Computed values

Q: What does DFT (r2SCAN) give for a neutral Ar interstitial in ScRu2P2 (I4/mmm) (25-atom cell)?
A: The largest shift of a host atom is 0.509 Å.

Q: What does DFT (PBEsol) give for a neutral N interstitial in CrWN2 (Cm) (32-atom cell)?
A: The largest shift of a host atom is 0.397 Å.

Q: What does DFT (r2SCAN) give for a neutral Te interstitial in Zn5SSe3Te (Cm) (30-atom cell)?
A: The largest shift of a host atom is 1.320 Å.

Task: estimate the DFT (r2SCAN) result for the neutral vanadium self-interstitial in NbVO5 (No. 129) (calculated in a cell of 28 atoms).
Answer: largest shift of a host atom 0.474 Å